Compound, Symmetry, Functional, Result
Au2CuGa, Amm2, DFT-r2SCAN, volume per atom 15.5 Å^3/atom
Bi₂Mg₂Eu, "P3̄m1, No. 164", r2SCAN+rVV10, m_e* (∥ ab) 0.21 m_e; conduction-band effective mass along c 11 m_e